{"formula": "rock-salt lanthanum antimonide", "xc": "MS2", "volume of the conventional unit cell [Å³]": 274.1, "number of atoms in the cell": 8, "volume per atom [Å³]": 34.26}
{"formula": "Sc2TiO5", "sg": "Cmcm", "xc": "rigid-ion Morse (force field)", "cell volume [Å³]": 407.1, "number of formula units Z": 4, "volume per atom [Å³]": 12.72}